Computed values

r2SCAN gives silver scandium zirconium sulfide (Ag2Sc2ZrS6) (space group P-31m) a vibrational free energy F_vib at T = 50 K of 35 meV/atom, a vibrational free energy F_vib at T = 100 K of 31 meV/atom, a vibrational free energy F_vib at T = 200 K of 12 meV/atom, a vibrational free energy F_vib at T = 298 K of -17 meV/atom, a vibrational free energy F_vib at T = 600 K of -148 meV/atom and a vibrational free energy F_vib at T = 1000 K of -381 meV/atom. r2SCAN gives strontium iron hydride (Sr2FeH6) (space group Fm-3m) a vibrational free energy F_vib at T = 50 K of 143 meV/atom, a vibrational free energy F_vib at T = 100 K of 142 meV/atom, a vibrational free energy F_vib at T = 200 K of 135 meV/atom, a vibrational free energy F_vib at T = 298 K of 124 meV/atom, a vibrational free energy F_vib at T = 600 K of 66 meV/atom and a vibrational free energy F_vib at T = 1000 K of -54 meV/atom. r2SCAN predicts that ZnP2O6 (space group Cc) has a vibrational free energy F_vib at T = 50 K of 96 meV/atom, a vibrational free energy F_vib at T = 100 K of 94 meV/atom, a vibrational free energy F_vib at T = 200 K of 84 meV/atom, a vibrational free energy F_vib at T = 298 K of 69 meV/atom and a vibrational free energy F_vib at T = 1000 K of -162 meV/atom. r2SCAN gives Li4CaB2O6 (space group Pnnm) a vibrational free energy F_vib at T = 50 K of 94 meV/atom, a vibrational free energy F_vib at T = 100 K of 93 meV/atom, a vibrational free energy F_vib at T = 200 K of 87 meV/atom, a vibrational free energy F_vib at T = 298 K of 76 meV/atom, a vibrational free energy F_vib at T = 600 K of 9 meV/atom and a vibrational free energy F_vib at T = 1000 K of -131 meV/atom. r2SCAN gives Ti3W (space group Fm-3m) a vibrational free energy F_vib at T = 50 K of 28 meV/atom, a vibrational free energy F_vib at T = 100 K of 23 meV/atom, a vibrational free energy F_vib at T = 200 K of 1 meV/atom, a vibrational free energy F_vib at T = 298 K of -31 meV/atom, a vibrational free energy F_vib at T = 600 K of -174 meV/atom and a vibrational free energy F_vib at T = 1000 K of -423 meV/atom. r2SCAN predicts that lanthanum aluminum chromium sulfide (La3AlCrS7) (space group P2_1) has a vibrational free energy F_vib at T = 50 K of 37 meV/atom, a vibrational free energy F_vib at T = 100 K of 33 meV/atom, a vibrational free energy F_vib at T = 200 K of 16 meV/atom, a vibrational free energy F_vib at T = 298 K of -11 meV/atom, a vibrational free energy F_vib at T = 600 K of -136 meV/atom and a vibrational free energy F_vib at T = 1000 K of -360 meV/atom. r2SCAN+U predicts that nickel manganese oxide (NiMn4O8) (space group C2/m) has a vibrational free energy F_vib at T = 50 K of 75 meV/atom, a vibrational free energy F_vib at T = 100 K of 74 meV/atom, a vibrational free energy F_vib at T = 200 K of 68 meV/atom, a vibrational free energy F_vib at T = 298 K of 56 meV/atom, a vibrational free energy F_vib at T = 600 K of -17 meV/atom and a vibrational free energy F_vib at T = 1000 K of -168 meV/atom. r2SCAN gives fluorite-type Sn2Pt (space group Fm-3m) a vibrational free energy F_vib at T = 50 K of 20 meV/atom, a vibrational free energy F_vib at T = 100 K of 13 meV/atom, a vibrational free energy F_vib at T = 200 K of -14 meV/atom, a vibrational free energy F_vib at T = 298 K of -53 meV/atom, a vibrational free energy F_vib at T = 600 K of -217 meV/atom and a vibrational free energy F_vib at T = 1000 K of -495 meV/atom. r2SCAN+U predicts that Mn2Ti3O8 (space group C2/m) has a vibrational free energy F_vib at T = 50 K of 68 meV/atom, a vibrational free energy F_vib at T = 100 K of 66 meV/atom, a vibrational free energy F_vib at T = 200 K of 58 meV/atom, a vibrational free energy F_vib at T = 298 K of 43 meV/atom, a vibrational free energy F_vib at T = 600 K of -39 meV/atom and a vibrational free energy F_vib at T = 1000 K of -204 meV/atom. r2SCAN predicts that AgInW2O8 (silver indium tungstate) (space group P2/c) has a vibrational free energy F_vib at T = 50 K of 67 meV/atom, a vibrational free energy F_vib at T = 100 K of 65 meV/atom, a vibrational free energy F_vib at T = 200 K of 54 meV/atom, a vibrational free energy F_vib at T = 298 K of 35 meV/atom, a vibrational free energy F_vib at T = 600 K of -59 meV/atom and a vibrational free energy F_vib at T = 1000 K of -237 meV/atom. r2SCAN gives lanthanum germanide (La4Ge3) (space group I-43d) a vibrational free energy F_vib at T = 50 K of 19 meV/atom, a vibrational free energy F_vib at T = 100 K of 12 meV/atom, a vibrational free energy F_vib at T = 200 K of -16 meV/atom, a vibrational free energy F_vib at T = 298 K of -56 meV/atom, a vibrational free energy F_vib at T = 600 K of -223 meV/atom and a vibrational free energy F_vib at T = 1000 K of -504 meV/atom. r2SCAN predicts that Mg2ZnSb2 (space group P3m1) has a vibrational free energy F_vib at T = 50 K of 24 meV/atom, a vibrational free energy F_vib at T = 100 K of 18 meV/atom, a vibrational free energy F_vib at T = 200 K of -7 meV/atom, a vibrational free energy F_vib at T = 298 K of -43 meV/atom, a vibrational free energy F_vib at T = 600 K of -199 meV/atom and a vibrational free energy F_vib at T = 1000 K of -464 meV/atom.